DFT results

Within r2SCAN+rVV10, cubic Mn2MgTe4 [Fd-3m, #227] is found to have a constant-volume heat capacity at 50 K of 77.7 J/(mol K), a constant-volume heat capacity at 100 K of 128.8 J/(mol K), a constant-volume heat capacity at 200 K of 159.6 J/(mol K), a constant-volume heat capacity at 298 K of 167.3 J/(mol K), a constant-volume heat capacity at 600 K of 172.9 J/(mol K) and a constant-volume heat capacity at 1000 K of 174.3 J/(mol K). Within r2SCAN+U, monoclinic Fe6O7F5 [C2, #5] is found to have a constant-volume heat capacity at 50 K of 38 J/(mol K), a constant-volume heat capacity at 100 K of 137 J/(mol K), a constant-volume heat capacity at 200 K of 283 J/(mol K), a constant-volume heat capacity at 298 K of 353 J/(mol K), a constant-volume heat capacity at 600 K of 419 J/(mol K) and a constant-volume heat capacity at 1000 K of 437 J/(mol K). Within r2SCAN meta-GGA, monoclinic ScSeS [C2/m, #12] is found to have a constant-volume heat capacity at 50 K of 18.0 J/(mol K), a constant-volume heat capacity at 100 K of 42.3 J/(mol K), a constant-volume heat capacity at 200 K of 63.0 J/(mol K), a constant-volume heat capacity at 298 K of 69.0 J/(mol K), a constant-volume heat capacity at 600 K of 73.2 J/(mol K) and a constant-volume heat capacity at 1000 K of 74.4 J/(mol K). Sr2CrO4Cl [Pbcm] was studied in r2SCAN+U, where its constant-volume heat capacity at 50 K equals 38.4 J/(mol K), its constant-volume heat capacity at 100 K equals 89.6 J/(mol K), its constant-volume heat capacity at 200 K equals 138.4 J/(mol K), its constant-volume heat capacity at 298 K equals 160.8 J/(mol K), its constant-volume heat capacity at 600 K equals 186.4 J/(mol K) and its constant-volume heat capacity at 1000 K equals 194.4 J/(mol K). Within r2SCAN+rVV10, tetragonal NaRbS [P4/nmm, #129] is found to have a constant-volume heat capacity at 50 K of 28.5 J/(mol K), a constant-volume heat capacity at 100 K of 52.8 J/(mol K), a constant-volume heat capacity at 200 K of 67.8 J/(mol K), a constant-volume heat capacity at 298 K of 71.4 J/(mol K), a constant-volume heat capacity at 600 K of 74.1 J/(mol K) and a constant-volume heat capacity at 1000 K of 74.4 J/(mol K). cubic Cr4AlCuS8 [F-43m, #216] was studied in r2SCAN meta-GGA, where its constant-volume heat capacity at 50 K equals 41 J/(mol K), its constant-volume heat capacity at 100 K equals 139 J/(mol K), its constant-volume heat capacity at 200 K equals 259 J/(mol K), its constant-volume heat capacity at 298 K equals 302 J/(mol K), its constant-volume heat capacity at 600 K equals 337 J/(mol K) and its constant-volume heat capacity at 1000 K equals 344 J/(mol K). Within r2SCAN+U+rVV10, FeC4O4·2H2O [R-3] is found to have a constant-volume heat capacity at 50 K of 38 J/(mol K), a constant-volume heat capacity at 100 K of 86 J/(mol K), a constant-volume heat capacity at 200 K of 147 J/(mol K), a constant-volume heat capacity at 298 K of 192 J/(mol K), a constant-volume heat capacity at 600 K of 270 J/(mol K) and a constant-volume heat capacity at 1000 K of 314 J/(mol K). K2Pd3Se4 [Fddd] was studied in r2SCAN+rVV10, where its constant-volume heat capacity at 50 K equals 91.8 J/(mol K), its constant-volume heat capacity at 100 K equals 162.9 J/(mol K), its constant-volume heat capacity at 200 K equals 205.2 J/(mol K), its constant-volume heat capacity at 298 K equals 215.1 J/(mol K), its constant-volume heat capacity at 600 K equals 222.3 J/(mol K) and its constant-volume heat capacity at 1000 K equals 223.2 J/(mol K). Within r2SCAN meta-GGA, Mg3WN3 [Cmcm] is found to have a constant-volume heat capacity at 50 K of 13.3 J/(mol K), a constant-volume heat capacity at 100 K of 44.1 J/(mol K), a constant-volume heat capacity at 200 K of 100.8 J/(mol K), a constant-volume heat capacity at 298 K of 131.6 J/(mol K), a constant-volume heat capacity at 600 K of 161.0 J/(mol K) and a constant-volume heat capacity at 1000 K of 169.4 J/(mol K). Within r2SCAN+U, Rb2MnF6 [Fm-3m] is found to have a constant-volume heat capacity at 50 K of 67.5 J/(mol K), a constant-volume heat capacity at 100 K of 112.5 J/(mol K), a constant-volume heat capacity at 200 K of 163.8 J/(mol K), a constant-volume heat capacity at 298 K of 189.0 J/(mol K), a constant-volume heat capacity at 600 K of 214.2 J/(mol K) and a constant-volume heat capacity at 1000 K of 220.5 J/(mol K). Sr-åkermanite (Sr2MgSi2O7) [P-421m] was studied in r2SCAN meta-GGA, where its constant-volume heat capacity at 50 K equals 36 J/(mol K), its constant-volume heat capacity at 100 K equals 92 J/(mol K), its constant-volume heat capacity at 200 K equals 166 J/(mol K), its constant-volume heat capacity at 298 K equals 209 J/(mol K), its constant-volume heat capacity at 600 K equals 266 J/(mol K) and its constant-volume heat capacity at 1000 K equals 286 J/(mol K). Within r2SCAN meta-GGA, tetragonal AlGaMgS4 [I-4, #82] is found to have a constant-volume heat capacity at 50 K of 31.5 J/(mol K), a constant-volume heat capacity at 100 K of 74.9 J/(mol K), a constant-volume heat capacity at 200 K of 128.8 J/(mol K), a constant-volume heat capacity at 298 K of 150.5 J/(mol K), a constant-volume heat capacity at 600 K of 168.0 J/(mol K) and a constant-volume heat capacity at 1000 K of 172.2 J/(mol K). Within r2SCAN+rVV10, beta-HgCu2I4 [I-42m, #121] is found to have a constant-volume heat capacity at 50 K of 102.9 J/(mol K), a constant-volume heat capacity at 100 K of 148.4 J/(mol K), a constant-volume heat capacity at 200 K of 167.3 J/(mol K), a constant-volume heat capacity at 298 K of 171.5 J/(mol K), a constant-volume heat capacity at 600 K of 173.6 J/(mol K) and a constant-volume heat capacity at 1000 K of 174.3 J/(mol K). Within r2SCAN meta-GGA, CdZn4S5 [P3m1] is found to have a constant-volume heat capacity at 50 K of 65 J/(mol K), a constant-volume heat capacity at 100 K of 134 J/(mol K), a constant-volume heat capacity at 200 K of 204 J/(mol K), a constant-volume heat capacity at 298 K of 227 J/(mol K), a constant-volume heat capacity at 600 K of 243 J/(mol K) and a constant-volume heat capacity at 1000 K of 247 J/(mol K). monoclinic GeIrTe [P21/c, #14] was studied in r2SCAN meta-GGA, where its constant-volume heat capacity at 50 K equals 19.2 J/(mol K), its constant-volume heat capacity at 100 K equals 47.1 J/(mol K), its constant-volume heat capacity at 200 K equals 65.7 J/(mol K), its constant-volume heat capacity at 298 K equals 70.5 J/(mol K), its constant-volume heat capacity at 600 K equals 73.8 J/(mol K) and its constant-volume heat capacity at 1000 K equals 74.4 J/(mol K). KSbCl6 [C2/c] was studied in r2SCAN+rVV10, where its constant-volume heat capacity at 50 K equals 72.0 J/(mol K), its constant-volume heat capacity at 100 K equals 128.0 J/(mol K), its constant-volume heat capacity at 200 K equals 172.8 J/(mol K), its constant-volume heat capacity at 298 K equals 186.4 J/(mol K), its constant-volume heat capacity at 600 K equals 196.0 J/(mol K) and its constant-volume heat capacity at 1000 K equals 198.4 J/(mol K). Within r2SCAN+rVV10, SrLa2Se4 [Fd-3m] is found to have a constant-volume heat capacity at 50 K of 80.5 J/(mol K), a constant-volume heat capacity at 100 K of 136.5 J/(mol K), a constant-volume heat capacity at 200 K of 163.8 J/(mol K), a constant-volume heat capacity at 298 K of 169.4 J/(mol K), a constant-volume heat capacity at 600 K of 173.6 J/(mol K) and a constant-volume heat capacity at 1000 K of 174.3 J/(mol K). E-type Ho2Si2O7 [Pnma, #62] was studied in r2SCAN meta-GGA, where its constant-volume heat capacity at 50 K equals 30 J/(mol K), its constant-volume heat capacity at 100 K equals 79 J/(mol K), its constant-volume heat capacity at 200 K equals 147 J/(mol K), its constant-volume heat capacity at 298 K equals 188 J/(mol K), its constant-volume heat capacity at 600 K equals 242 J/(mol K) and its constant-volume heat capacity at 1000 K equals 262 J/(mol K). Within r2SCAN+rVV10, orthorhombic Y2SeS2 [Immm, #71] is found to have a constant-volume heat capacity at 50 K of 33.5 J/(mol K), a constant-volume heat capacity at 100 K of 74.0 J/(mol K), a constant-volume heat capacity at 200 K of 106.5 J/(mol K), a constant-volume heat capacity at 298 K of 116.0 J/(mol K), a constant-volume heat capacity at 600 K of 122.5 J/(mol K) and a constant-volume heat capacity at 1000 K of 124.0 J/(mol K). Within r2SCAN+U, CaV2O4 [Fddd] is found to have a constant-volume heat capacity at 50 K of 11.2 J/(mol K), a constant-volume heat capacity at 100 K of 42.7 J/(mol K), a constant-volume heat capacity at 200 K of 102.2 J/(mol K), a constant-volume heat capacity at 298 K of 133.0 J/(mol K), a constant-volume heat capacity at 600 K of 162.4 J/(mol K) and a constant-volume heat capacity at 1000 K of 170.1 J/(mol K). orthorhombic MnSe2O5 [Pbcn, #60] was studied in r2SCAN+U, where its constant-volume heat capacity at 50 K equals 35.2 J/(mol K), its constant-volume heat capacity at 100 K equals 78.4 J/(mol K), its constant-volume heat capacity at 200 K equals 128.8 J/(mol K), its constant-volume heat capacity at 298 K equals 155.2 J/(mol K), its constant-volume heat capacity at 600 K equals 184.8 J/(mol K) and its constant-volume heat capacity at 1000 K equals 193.6 J/(mol K). huntite-type YGa3B4O12 was studied in r2SCAN meta-GGA, where its constant-volume heat capacity at 50 K equals 32 J/(mol K), its constant-volume heat capacity at 100 K equals 108 J/(mol K), its constant-volume heat capacity at 200 K equals 234 J/(mol K), its constant-volume heat capacity at 298 K equals 310 J/(mol K), its constant-volume heat capacity at 600 K equals 420 J/(mol K) and its constant-volume heat capacity at 1000 K equals 466 J/(mol K). Within r2SCAN meta-GGA, D019 SnNi3 is found to have a constant-volume heat capacity at 50 K of 22.4 J/(mol K), a constant-volume heat capacity at 100 K of 60.4 J/(mol K), a constant-volume heat capacity at 200 K of 86.8 J/(mol K), a constant-volume heat capacity at 298 K of 93.6 J/(mol K), a constant-volume heat capacity at 600 K of 98.0 J/(mol K) and a constant-volume heat capacity at 1000 K of 99.2 J/(mol K). In the lab, SnNi3 (P63/mmc) shows a heat capacity of 23.821 cal/(mol K) (298 K). hexagonal MoMnSe4 [P-6m2, #187] was studied in r2SCAN+rVV10, where its constant-volume heat capacity at 50 K equals 35.4 J/(mol K), its constant-volume heat capacity at 100 K equals 85.8 J/(mol K), its constant-volume heat capacity at 200 K equals 126.6 J/(mol K), its constant-volume heat capacity at 298 K equals 138.6 J/(mol K), its constant-volume heat capacity at 600 K equals 147.0 J/(mol K) and its constant-volume heat capacity at 1000 K equals 148.8 J/(mol K). Within r2SCAN+U+rVV10, monoclinic VAl2Cl8 [C2/c, #15] is found to have a constant-volume heat capacity at 50 K of 81 J/(mol K), a constant-volume heat capacity at 100 K of 152 J/(mol K), a constant-volume heat capacity at 200 K of 218 J/(mol K), a constant-volume heat capacity at 298 K of 243 J/(mol K), a constant-volume heat capacity at 600 K of 265 J/(mol K) and a constant-volume heat capacity at 1000 K of 271 J/(mol K). Within r2SCAN meta-GGA, monoclinic double perovskite HfMgLa2O6 is found to have a constant-volume heat capacity at 50 K of 36 J/(mol K), a constant-volume heat capacity at 100 K of 91 J/(mol K), a constant-volume heat capacity at 200 K of 166 J/(mol K), a constant-volume heat capacity at 298 K of 202 J/(mol K), a constant-volume heat capacity at 600 K of 235 J/(mol K) and a constant-volume heat capacity at 1000 K of 244 J/(mol K). Within r2SCAN+rVV10, cubic ordered In0.75Al0.25Sb [P-43m, #215] is found to have a constant-volume heat capacity at 50 K of 21.0 J/(mol K), a constant-volume heat capacity at 100 K of 35.6 J/(mol K), a constant-volume heat capacity at 200 K of 45.2 J/(mol K), a constant-volume heat capacity at 298 K of 47.6 J/(mol K), a constant-volume heat capacity at 600 K of 49.2 J/(mol K) and a constant-volume heat capacity at 1000 K of 49.6 J/(mol K). rhombohedral Sm4Ge3S12 [R3c, #161] was studied in r2SCAN meta-GGA, where its constant-volume heat capacity at 50 K equals 124 J/(mol K), its constant-volume heat capacity at 100 K equals 256 J/(mol K), its constant-volume heat capacity at 200 K equals 384 J/(mol K), its constant-volume heat capacity at 298 K equals 428 J/(mol K), its constant-volume heat capacity at 600 K equals 462 J/(mol K) and its constant-volume heat capacity at 1000 K equals 469 J/(mol K). Within r2SCAN meta-GGA, tetragonal BeS [P42/mnm, #136] is found to have a constant-volume heat capacity at 50 K of 2.8 J/(mol K), a constant-volume heat capacity at 100 K of 11.6 J/(mol K), a constant-volume heat capacity at 200 K of 27.4 J/(mol K), a constant-volume heat capacity at 298 K of 36.6 J/(mol K), a constant-volume heat capacity at 600 K of 45.8 J/(mol K) and a constant-volume heat capacity at 1000 K of 48.4 J/(mol K). Measurements on BeS (F-43m) find a heat capacity of 34 J/(mol K) (298 K). cubic Ti8CN7 [Fm-3m, #225] was studied in r2SCAN meta-GGA, where its constant-volume heat capacity at 50 K equals 13 J/(mol K), its constant-volume heat capacity at 100 K equals 82 J/(mol K), its constant-volume heat capacity at 200 K equals 213 J/(mol K), its constant-volume heat capacity at 298 K equals 290 J/(mol K), its constant-volume heat capacity at 600 K equals 365 J/(mol K) and its constant-volume heat capacity at 1000 K equals 387 J/(mol K). triclinic Ba2ZnScB3O9 [P-1, #2] was studied in r2SCAN meta-GGA, where its constant-volume heat capacity at 50 K equals 54 J/(mol K), its constant-volume heat capacity at 100 K equals 128 J/(mol K), its constant-volume heat capacity at 200 K equals 216 J/(mol K), its constant-volume heat capacity at 298 K equals 269 J/(mol K), its constant-volume heat capacity at 600 K equals 344 J/(mol K) and its constant-volume heat capacity at 1000 K equals 376 J/(mol K). triclinic VZn2BiO6 [P-1, #2] was studied in r2SCAN meta-GGA, where its constant-volume heat capacity at 50 K equals 44 J/(mol K), its constant-volume heat capacity at 100 K equals 97 J/(mol K), its constant-volume heat capacity at 200 K equals 161 J/(mol K), its constant-volume heat capacity at 298 K equals 195 J/(mol K), its constant-volume heat capacity at 600 K equals 231 J/(mol K) and its constant-volume heat capacity at 1000 K equals 242 J/(mol K).